Calculated properties

La4FeRu3As4O4 (P-4m2)
functional: r2SCAN
formation energy: -2.05 eV per atom

Lu2Co3CuB4 (#115)
functional: r2SCAN
formation energy: -0.42 eV per atom

LiCdInI4 (Pnma)
functional: r2SCAN
formation energy: -0.84 eV per atom

TaPt$_{5}$ (Cmmm, no. 65)
functional: r2SCAN
formation energy: -0.56 eV per atom

Li$_{3}$FeCuH$_{6}$ (R-3m, no. 166)
functional: r2SCAN
formation energy: -0.25 eV per atom

Sc$_{4}$RuRh$_{2}$ (R-3m, no. 166)
functional: r2SCAN
formation energy: -0.75 eV per atom

Ba$_{4}$AsI$_{5}$ (C2/m, no. 12)
functional: HSE06
formation energy: -1.94 eV per atom

RbScPH (P6$_{3}$mc, no. 186)
functional: LDA
remark: doubtful: it includes the strain energy of another functional's geometry
formation energy: -0.65 eV per atom

AgMn$_{4}$O$_{8}$ (C2/m, no. 12)
functional: r2SCAN+U
formation energy: -1.63 eV per atom

Li2CoCr2O6 (C2/m)
functional: r2SCAN+U
formation energy: -2.01 eV per atom

Ho$_{2}$Mn$_{12}$P$_{7}$ (P-6, no. 174)
functional: r2SCAN
formation energy: -0.77 eV per atom

SrMgCu2Ge2 (P-3m1)
functional: PBEsol
formation energy: -0.37 eV per atom

Ra$_{2}$NiBr$_{6}$ (P2$_{1}$/c, no. 14)
functional: r2SCAN+U+rVV10
formation energy: -1.88 eV per atom

C$_{13}$H$_{10}$ClNO (P2$_{1}$, no. 4)
functional: r2SCAN+rVV10
formation energy: -0.10 eV per atom

Ti$_{2}$NbSi$_{3}$ (P-6m2, no. 187)
functional: HSE06
remark: doubtful: it includes the strain energy of another functional's geometry
formation energy: -0.46 eV per atom

In$_{5}$N$_{2}$PAs$_{2}$ (Imm2, no. 44)
functional: LDA
remark: doubtful: it includes the strain energy of another functional's geometry
formation energy: -0.07 eV per atom

Co$_{5}$GaAs (P4/mmm, no. 123)
functional: r2SCAN
formation energy: 0.03 eV per atom

BaCa$_{3}$MgTe$_{5}$ (Cm, no. 8)
functional: PBEsol
formation energy: -1.48 eV per atom

CaScNi2Al4 (Amm2)
functional: MS2
remark: doubtful: it includes the strain energy of another functional's geometry
formation energy: -0.50 eV per atom

Ga2AlAsSe3 (Cm)
functional: LAK
remark: doubtful: it includes the strain energy of another functional's geometry
formation energy: -0.71 eV per atom

LiCO$_{3}$ (R-3c, no. 167)
functional: MS2
formation energy: -1.38 eV per atom

LuAuPd$_{4}$ (F-43m, no. 216)
functional: HSE06
formation energy: -0.67 eV per atom

GePS (P222$_{1}$, no. 17)
functional: r2SCAN
formation energy: -0.23 eV per atom

La6ZnGa3 (P21/m)
functional: r2SCAN
formation energy: -0.45 eV per atom

NaLi$_{2}$YSb$_{2}$ (P-3m1, no. 164)
functional: MACE-MPA-0 (machine-learned potential)
formation energy: -0.77 eV per atom

Co$_{3}$Ge (P6$_{3}$/mmc, no. 194)
functional: HSE06
remark: doubtful
formation energy: -0.03 eV per atom

K$_{2}$CeYSe$_{4}$ (P2/m, no. 10)
functional: r2SCAN+rVV10
formation energy: -2.04 eV per atom

CsK$_{3}$Sc$_{4}$Te$_{8}$ (Imm2, no. 44)
functional: PET-OMat-S (machine-learned potential)
formation energy: -1.25 eV per atom

Ba$_{3}$H$_{5}$Br (Cmcm, no. 63)
functional: r2SCAN
formation energy: -0.97 eV per atom

Sr3WO6 (C2/m)
functional: r2SCAN
formation energy: -2.99 eV per atom

AgCrPuO$_{6}$ (P-31c, no. 163)
functional: r2SCAN+U
formation energy: -1.78 eV per atom

Zn$_{2}$W$_{3}$O$_{8}$ (P2$_{1}$3, no. 198)
functional: r2SCAN+U
formation energy: -1.76 eV per atom